DFT results

Crystal & Space group & Method & Result \\
\hline
Sr3LaCrTc3O12 & P1 & r2SCAN+U & cell volume 244.8 Å³; number of formula units Z 1 \\
sodium silver tin selenide NaAgSnSe$_2$ & P2$_1$/m & HSEsol & cell volume (Z = 2) 241.5 Å³ \\
LiCa$_2$Ag intermetallic & Fm$\bar{3}$m & GGA-PBE & cell volume (16 atoms) 437.8 Å³ \\
barium cadmium bismuth hydride BaCdBiH & P3m1 & LAK & cell volume (Z = 1) 117.7 Å³; volume per atom 29.42 Å³ \\